According to r2SCAN, Sr2Ca2SiGeO8 [C2] has a mean electron mass of 0.44 m_e.
According to r2SCAN, V2WRu5 [Pbam] has a resistivity times mean free path along worst axis of 20.2 ×10⁻¹⁶ Ω m².
At the r2SCAN level, Sc4InC2Sb [P-6m2] shows a volume of 18.3 Å³/atom.
According to r2SCAN, PdNb3S6 [P6322] has a density of 5.28 g/cm³.
According to r2SCAN, Ni9Zn2Sn [P4/mmm] has a states at the Fermi level of 0.67 per eV per atom.
At the r2SCAN+rVV10 level, SrRhSb [P21/c] shows a states at the Fermi level per eV per atom of its element (Sr 4d) of 0.15, a states at the Fermi level per eV per atom of its element (Rh 4d) of 0.27, a states at the Fermi level per eV per atom of its element (Sb 5s) of 0.020 and a states at the Fermi level per eV per atom of its element (Sb 5p) of 0.23.
At the r2SCAN level, Gd2Ir3Al9(110) surface [Cmcm] (terminated by Al over GdIr2Al5) shows a tensile surface stress averaged over directions of 2.6 N/m.
According to r2SCAN, RbNa2Au3P2 [R-3m] has a quadrupole coupling size (Na) of 0.739 MHz, a highest NQR line (Na) of 0.369 MHz, a field gradient Vzz (P) of -0.65 ×10²¹ V/m² and a field gradient's asymmetry (P) of 0.00.
At the r2SCAN and r2SCAN+rVV10 level, Cs3ZnCl5 [I4/mcm] shows an electronic permittivity of 2.63, an ionic permittivity of 3.07, a refractive index of 1.62, a birefringence of 0.003, a reflectance below the gap of 0.056 and an electronic polarisability of 25.0 Å³ per formula unit.
At the r2SCAN level, BaLaNaS3 [Cmcm] shows a density of 3.991 g/cm³, a mean distance to the nearest neighbour of 2.755 Å, a lattice constant a of 4.373 Å, a lattice constant b of 13.89 Å, a lattice constant c of 10.84 Å and a mean distance from the Na site to its 4 nearest neighbours of 2.609 Å.
According to AM05, zinc-blende MgSe [F-43m] (remark: doubtful: it includes the strain energy of another functional's geometry) has an energy relative to the NiAs type structure of 23.18 meV/atom.
At the r2SCAN+rVV10 level, TbZrSb(001) surface [I4/mmm] (terminated by Tb over Sb) shows an outer atoms move out from slab middle (Tb) of -0.18 Å.